Calculated properties

At the revTPSS level, spinel CoCr2O4 (Fd-3m) shows a Co spin moment of 2.29 Bohr magnetons and a Cr spin moment of 2.35 Bohr magnetons.